Task: estimate the MACE-MPA-0 (machine-learned potential) result for Ba3Ag2Cd2As4 (P-3m1).
Answer: formation energy per atom -0.7 eV per atom

Task: estimate the DFT-r2SCAN result for BaLa2N4V (Cmcm, #63).
Answer: barium 5p occupation number per atom 5.9, barium 5p band centre (filled states only, Fermi level at zero) -14.25 eV, lanthanum 5d occupation number per atom 1.5, lanthanum 5d band centre (filled states only, Fermi level at zero) -3.23 eV, lanthanum 4f occupation number per atom 0.2 and lanthanum 4f band centre (filled states only, Fermi level at zero) -2.83 eV

Task: estimate the DFT-r2SCAN result for Cs3P7 (Cm, #8).
Answer: volume per atom 36 Å³ per atom

Q: What does DFT-PBEsol give for Fe2Ge2La3 (Immm, #71)?
A: The lowest zone-center optical phonon frequency (negative if imaginary) is 57.04 cm-1.

Task: estimate the DFT-r2SCAN result for PtRhRuTa (Pmmm, #47).
Answer: stiffness coefficient c44 208 GPa, stiffness coefficient c55 215 GPa and stiffness coefficient c66 231 GPa

Task: estimate the r2SCAN + spin-orbit coupling result for mobile electrons in NPSr2Zn (P2_1/m, #11) (remark: The undoped crystal's own electrons and holes change the coefficient by 10 μV/K or more up to 10¹⁸ per cm³ at 900 K, and the second set's often at heavier doping and lower temperature too. Those values hang on the gap, and on giving electrons and holes the same relaxation time. r2SCAN usually makes a gap too narrow. HSE06 gives these bands a gap of 1.69 eV).
Answer: Seebeck coefficient at 300 K and a carrier concentration of 1e+18 cm⁻³ -595 μV/K, Seebeck coefficient at 300 K and a carrier concentration of 1e+19 cm⁻³ -397 μV/K, Seebeck coefficient at 300 K and a carrier concentration of 1e+20 cm⁻³ -206 μV/K and Seebeck coefficient at 300 K and a carrier concentration of 1e+21 cm⁻³ -55 μV/K

Task: estimate the r2SCAN+rVV10 result for amorphous Ge31Sb7Te32Se30 (remark: a learned potential made the glass; this method failed its lab check; its conductivities tend to be low).
Answer: Allen-Feldman thermal conductivity at 300 K 0.144 W/(m·K) and thermal diffusivity (300 K) 0.115 mm²/s

Q: What does DFT (LDA) give for Mg6SSe5 (C2/m, #12) (remark: doubtful)?
A: The direction-averaged hole mass m_h (harmonic mean) is 0.367 m₀.

Task: estimate the r2SCAN with HSE06 band edges result for a substitutional Mg impurity at the Sc site (Mg_Sc) in GaO6Sc3 (R-3, #148) (remark: further charges may be stable).
Answer: (0/-) defect level above the top of the valence band 1.07 eV and (0/-) defect level below the bottom of the conduction band 5.19 eV

Task: estimate the DFT-r2SCAN result for Cr4S8Sn (F-43m, #216) (moments aligned ↑↑↓↓).
Answer: maximum atom-resolved spin moment 2.907 μB and total energy with respect to the solution started from parallel spins 38.20 meV per Cr atom

Q: What does DFT-r2SCAN give for N8Sc3TaZr4 (R-3m, #166)?
A: The scandium 3d occupation number per atom is 1.5, the scandium 3d band centre (filled states only, Fermi level at zero) is -4.26 eV, the zirconium 4d occupation number per atom is 2.4, the zirconium 4d band centre (filled states only, Fermi level at zero) is -4.37 eV, the tantalum 5d occupation number per atom is 3.1 and the tantalum 5d band centre (filled states only, Fermi level at zero) is -4.56 eV.

Task: estimate the r2SCAN+rVV10 result for hexagonal GST225 (P-3m1, #164) (T = 300 K).
Answer: median mean free path of heat carriers 8.6 nm, median heat-carrier speed 1.3 km/s and median lifetime of heat-carrying phonons 7.4 ps

Q: What does r2SCAN+rVV10 give for RbY2CuTe4 (Cmcm)?
A: The mean atoms-in-molecules (AIM) charge on Rb is 0.78 e, the mean atoms-in-molecules (AIM) charge on Y is 1.86 e, the mean atoms-in-molecules (AIM) charge on Cu is 0.19 e and the mean atoms-in-molecules (AIM) charge on Te is -1.17 e.

Q: What does DFT-HSE06 give for Al4BaS7 (Pmn2_1, #31)?
A: The calculated lowest direct bandgap is 4.36 eV and the calculated band gap including spin-orbit coupling is 4.15 eV.

Task: estimate the DFT-r2SCAN result for V4Ge2CN (P-3m1).
Answer: volume per atom 12 Å³ per atom

Task: estimate the DFT-PBEsol result for Ba2CuPd3Zn4 (C222, #21).
Answer: volume per atom 20 Å³ per atom

Q: What does r2SCAN+rVV10 shifted to the HSE06 gap give for C10H15As5Cu2FeI2 (P-1, #2)?
A: The refractive index n at 36° from [010] (λ = 589 nm) is 2.32, the refractive index at 589 nm for light polarized at 3° to a is 2.49 and the refractive index n for 589 nm light polarised at 18° to the c axis is 2.61.

Q: What does DFT-PBEsol give for magnesium selenide (MgSe) (R3m, #160) (uniaxial [1-100] strain of +2%)?
A: The total energy per atom referenced to zero strain is 1.364 meV per atom and the longitudinal stress in uniaxial tension (+) or compression (−) is 0.853 GPa.

Task: estimate the DFT-r2SCAN result for Ag2F6Li2Zn (C2/m, #12).
Answer: hole mass 4° off [101] 1.5 m₀, hole effective mass along the b axis 10 m₀ and hole mass 14° off [10−1] 49 m₀

Task: estimate the DFT-r2SCAN result for Ag3Al5 (Cm, #8).
Answer: width of the photon-energy range with hyperbolic dispersion 0.00 eV and interband ε_2 averaged over 800–2500 nm 93

Task: estimate the DFT-r2SCAN result for hafnium zirconate (HfZrO4) (P-4m2, #115).
Answer: ordinary refractive index 2.253 and refractive index for polarisation parallel to the c-axis 2.133

Q: What does DFT-r2SCAN give for La3Pd8Zn (R3m, #160)?
A: The EFG V_zz (Zn) is -4.03 ×10²¹ V/m², the Zn-site field-gradient asymmetry parameter is 0.00, the magnitude of e²qQ/h at the Zn site is 11.9 MHz and the position of the highest-frequency peak in the zinc NQR spectrum is 3.57 MHz.

Task: estimate the r2SCAN+U result for CsEuFeO3 (Cmcm, #63).
Answer: site-averaged Eu spin moment (incl. induced contributions) 6.81 μB and site-averaged Fe spin moment (incl. induced contributions) 4.81 μB

Q: What does DFT-PBEsol give for SiGe (Pmma)?
A: The aggregate compressional wave velocity V_P is 6.303 km/s, the polycrystalline transverse sound velocity is 3.783 km/s and the θ_D from the mean sound velocity is 449.7 K.